We ran r2SCAN on PbPd8 (I4/mmm) and found that its density is 12.43 g/cm³, its energy above competing phases is 5 meV/atom, its cohesive energy is 4.09 eV/atom and its states at Fermi level is 1.13 per eV per atom.
We ran r2SCAN on AsAuZn (P-42m) and found that its density is 9.661 g/cm³, its mean distance to the nearest neighbour is 2.657 Å, its lattice constant a is 6.285 Å and its lattice constant c is 5.870 Å.
We ran r2SCAN on Ba4InIr (C2/c) (remark: elastically unstable) and found that its density is 5.97 g/cm³.
We ran r2SCAN on Ni3ZnC (Pm-3m) and found that its density is 8.10 g/cm³, its energy above competing phases is 108 meV/atom, its cohesive energy is 4.66 eV/atom and its states at Fermi level is 0.89 per eV per atom.
When Ba2HfN5Re (Pbcn) is calculated with r2SCAN, the density is 7.61 g/cm³, the energy above competing phases is -42 meV/atom and the cohesive energy is 5.81 eV/atom.
When Ag6Be3BrMoSn2Te11 (Cm) is calculated with r2SCAN+rVV10, the density is 5.89 g/cm³, the energy above competing phases is 168 meV/atom and the cohesive energy is 3.13 eV/atom.
When H3NiTa2 (Pna21) is calculated with r2SCAN, the density is 13.34 g/cm³, the energy above competing phases is 21 meV/atom, the cohesive energy is 4.79 eV/atom and the states at Fermi level is 0.39 per eV per atom.
When CaLaMgO6Ta (Pc) is calculated with r2SCAN, the density is 6.47 g/cm³, the energy above competing phases is -23 meV/atom and the cohesive energy is 6.67 eV/atom.
We ran r2SCAN+rVV10 on amorphous Si0.77Mg0.23O0.42N0.9 (remark: a learned potential made the glass) and found that its density is 2.92 g/cm³.
When amorphous Se44Ge36As20 is calculated with r2SCAN+rVV10 (remark: a learned potential made the glass), the density is 4.63 g/cm³.
When Zr2NiAs2 (P63/mmc) is calculated with r2SCAN, the density is 7.41 g/cm³, the energy above competing phases is -32 meV/atom, the cohesive energy is 5.50 eV/atom and the states at Fermi level is 0.16 per eV per atom.
We ran r2SCAN on Sc2ZrWReOs3 (Pmm2) and found that its density is 14.26 g/cm³, its cohesive energy is 7.07 eV/atom and its states at Fermi level is 0.41 per eV per atom.
When PtTe4Ti2 (C2/m) is calculated with r2SCAN+rVV10, the density is 7.06 g/cm³, the energy above competing phases is 35 meV/atom, the cohesive energy is 4.47 eV/atom and the states at Fermi level is 0.28 per eV per atom.
When Sr4Pd3Ge (Pmm2) is calculated with r2SCAN, the density is 5.43 g/cm³, the energy above competing phases is 43 meV/atom, the cohesive energy is 3.54 eV/atom and the states at Fermi level is 0.47 per eV per atom.
When amorphous Ti53Ga30Si17 oxide is calculated with r2SCAN+rVV10 (remark: a learned potential made the glass), the density is 3.86 g/cm³.
When CSi4 (I41/amd) is calculated with r2SCAN, the density is 2.620 g/cm³, the mean distance to the nearest neighbour is 2.123 Å, the lattice constant a is 3.521 Å, the lattice constant c is 25.42 Å and the mean distance from the C site to its 4 nearest neighbours is 2.026 Å.
We ran r2SCAN on N4SiTi2 (Pbam) and found that its density is 4.76 g/cm³, its energy above competing phases is 216 meV/atom, its cohesive energy is 6.09 eV/atom and its states at Fermi level is 0.01 per eV per atom.
We ran r2SCAN on FeMoV6 (Cmmm) and found that its density is 7.23 g/cm³.
When BiCs6SbSe6 (R3m) is calculated with r2SCAN, the density is 4.517 g/cm³, the mean distance to the nearest neighbour is 3.026 Å, the lattice constant a is 11.73 Å, the lattice constant c is 14.84 Å and the mean distance from the Se site to its first shell of neighbours is 2.614 Å.
When Sc2SeTe2 (Imm2) is calculated with r2SCAN+rVV10, the density is 5.00 g/cm³, the energy above competing phases is 62 meV/atom and the cohesive energy is 4.79 eV/atom.
We ran r2SCAN+rVV10 on amorphous Ge34Se66 (remark: a learned potential made the glass) and found that its density is 4.195 g/cm³, its Young's modulus is 16.206 GPa, its mean coordination is 2.667, its mean bond length is 2.380 Å and its formation energy is -0.193 eV/atom.
We ran r2SCAN+rVV10 on amorphous Si0.55Mg0.45O1.33N0.15 (remark: a learned potential made the glass) and found that its density is 2.736 g/cm³, its Young's modulus is 105.635 GPa, its mean coordination of the cations is 4.346, its mean bond length is 1.837 Å and its formation energy is -2.781 eV/atom.
When AuCu2O4 (C2/m) is calculated with r2SCAN, the density is 8.06 g/cm³, the cohesive energy is 3.72 eV/atom and the states at Fermi level is 0.323 per eV per atom.
We ran r2SCAN+rVV10 on amorphous Ti56Nb44 oxide (remark: a learned potential made the glass) and found that its density is 4.15 g/cm³.